Simulation summary

monoclinic Ce2Cs5F12 in C2/m, #12 by r2SCAN+U -> N(E_F) 0.54 per eV per atom
orthorhombic InAu in Pnma, #62 by DFT (r2SCAN) -> N(E_F) 0.28 per eV per atom
tetragonal ZnNi12Ti3 in P4/mmm, #123 by DFT (r2SCAN) -> N(E_F) 0.34 per eV per atom
monoclinic SnSc6Se5 in C2/m, #12 by DFT (r2SCAN) -> N(E_F) 0.52 per eV per atom
rhombohedral MgRh3S6O24 in R3, #146 by DFT (r2SCAN) -> N(E_F) 0.30 per eV per atom
Zr2CBi in P63/mmc by DFT (r2SCAN) -> N(E_F) 0.45 per eV per atom
tetragonal IrNi2Nb2 in P4/mbm, #127 by DFT (r2SCAN) -> N(E_F) 0.38 per eV per atom
orthorhombic Mo2WNb in Immm, #71 by DFT (r2SCAN) -> N(E_F) 0.41 per eV per atom
tetragonal SnGa2Y5 in I4/mcm, #140 by DFT (r2SCAN) -> N(E_F) 0.62 per eV per atom
monoclinic Y4BCl5 in C2/m, #12 by r2SCAN+rVV10 -> N(E_F) 0.35 per eV per atom
hexagonal Al3La5Ca in P6_3/mcm, #193 by DFT (r2SCAN) -> N(E_F) 0.97 per eV per atom
monoclinic Ga5Ni2Sc5 in C2/m, #12 by DFT (r2SCAN) -> N(E_F) 0.71 per eV per atom